Simulation summary

BaCoTe3 (space group P21/c)
functional: r2SCAN
net magnetic moment: 0.00 μB/formula unit

CdI2-type silicon disulfide (space group P3̄m1)
functional: r2SCAN+rVV10
net magnetic moment: 0.00 μB/formula unit

cubic LaTa₂O₆ (space group Fm3̄m)
functional: r2SCAN
net magnetic moment: 0.00 μB/formula unit

Pr4O3I4 (space group Pmm2)
functional: rev-vdW-DF2
remark: 4f moments left out
net magnetic moment: 0.00 μB/formula unit

rhombohedral AuScS₂ (space group R3̄m)
functional: r2SCANh
net magnetic moment: 0.00 μB/formula unit

ZrBeGe (space group P63/mmc)
functional: r2SCAN
net magnetic moment: 0.00 μB/formula unit

orthorhombic W₂MoVO₈ (space group Cmmm)
functional: HSE06
remark: another spin order may be lower
net magnetic moment: 3.0 μB/formula unit

rhombohedral CuInGaO₄ (space group R3m)
functional: PBE
net magnetic moment: 1.01 μB/formula unit